r2SCAN predicts that ZnGeAsP (Cc) has a static dielectric constant κ of 13.4. r2SCAN gives lithium magnesium osmium hydride (LiMg4Os2H13) (P63/mmc) a static dielectric constant κ of 15.5. r2SCAN gives Rb2ZnCdOSe2 (Cm) a static dielectric constant κ of 10.5. LDA predicts that rubidium magnesium antimonide (RbMgSb) (P4/nmm) (at p = 1 GPa) (remark: doubtful) has a static dielectric constant κ of 11.6. r2SCAN predicts that strontium bismuth oxide (SrBiO3) (R3) has a static dielectric constant κ of 22.1. r2SCAN gives rubidium holmium oxide (RbHoO2) (R-3m) a static dielectric constant κ of 14.4. r2SCAN predicts that potassium sodium iridium hydride (K2NaIrH6) (Fm-3m) has a static dielectric constant κ of 7.9. PBEsol gives Ga4Se3STe2 (Cm) a static dielectric constant κ of 10.0.